tetragonal Pd3PtAu2Zn2 [I4mm] by DFT-HSE06 → calculated band-gap energy 0.0 eV
cubic Ag2TaSbO6 [Fm-3m] by DFT-r2SCAN → highest zero-field quadrupole resonance frequency of the O nuclei 1.50 MHz
monoclinic CsNaOsCl6 [C2] by r2SCAN+rVV10 → density of states effective mass for electrons 17 m_0, NC (300 K) 1.8e+21 cm⁻³, E(next same-spin CB) − E(lowest CB) 0.00 eV, effective mass of holes 9.3 m_0, density of states effective mass of holes 9.3 m_0, valence band effective density of states Nv at 300 K 7.1e+20 cm⁻³
tetragonal KInTe2(301) surface [I4/mcm] by r2SCAN+rVV10 → surface energy 0.4 J/m²
orthorhombic In2GeS4 [Pnma], S antisite on the Ge site, in the growth environment that most promotes this defect by r2SCAN with HSE06 band edges (remark: further charges may be stable) → formation energy in the +2 charge state with the Fermi level at the valence band maximum 1.64 eV, formation energy in the +1 charge state with the Fermi level at the valence band maximum 2.27 eV, formation energy in the 0 charge state with the Fermi level at the valence band maximum 1.98 eV
orthorhombic K2Ni3S4 [Fddd] by DFT-r2SCAN → mean Bader atomic volume of potassium 21.2 Å³, mean Bader atomic volume of nickel 13.7 Å³, mean Bader atomic volume of sulfur 26.1 Å³
rhombohedral CAl4Cl6O [R3m] by r2SCAN+D3(BJ) → calculated smallest direct gap 2.803 eV
tetragonal Sc2RhIn8 [P4/mmm] by DFT-r2SCAN → interband part of Im ε(ω) at a photon energy of 0.5 eV 49, interband part of Im ε(ω) at a photon energy of 0.75 eV 39, interband part of Im ε(ω) at a photon energy of 1 eV 43, interband part of Im ε(ω) at a photon energy of 1.25 eV 38, interband part of Im ε(ω) at a photon energy of 1.5 eV 36, interband part of Im ε(ω) at a photon energy of 2 eV 29
zircon-type ZrSiO4, complex formed by substitutional Y on the Zr site and substitutional La on the Zr site by PBE0 (remark: a lower state of La_Zr–Y_Zr(+1) may be missing) → transition level ε(1+/0) measured from the VBM 0.57 eV
Ni2Pd5Au2 [P-1] by DFT-r2SCAN → nickel electric field gradient (Vzz) -1.43 ×10²¹ V/m², unsigned quadrupole coupling constant (QCC) of Ni 5.60 MHz, highest zero-field quadrupole resonance frequency of the Ni nuclei 3.11 MHz
RbHfF5 [Cmce], Sc on Hf's site by r2SCAN with HSE06 band edges → transition level ε(1+/0) measured down from the CBM 8.33 eV, transition level ε(0/1−) measured from the VBM 1.76 eV, transition level ε(0/1−) measured down from the CBM 7.36 eV
Sr2SnO4 [Pbam] by DFT-r2SCAN → static relative permittivity 12
cubic cobalt diselenide [Pa-3] by vdW-DF3-opt2 → spin moment per Co atom 0.07 Bohr magnetons
tetragonal Sr2Cu4Ga3Sn [P-4m2] by DFT-r2SCAN → crystal density 6.44 g/cm^3
4H-SiC [P63mc], S on C's site next to Si on C's site by DFT-r2SCAN → binding energy of the complex for S_C^{••} + Si_C^{×} → (S_C–Si_C)^{••} (positive = bound) -0.02 eV, binding energy of the complex for S_C^{•} + Si_C^{×} → (S_C–Si_C)^{•} (positive = bound) -0.03 eV, binding energy of the complex for S_C^{×} + Si_C^{×} → (S_C–Si_C)^{×} (positive = bound) -0.02 eV
CoCu2Sn2 [P3m1], at 16 GPa by HISS → DOS near EF (about ±0.2 eV) 0.263 states/eV per atom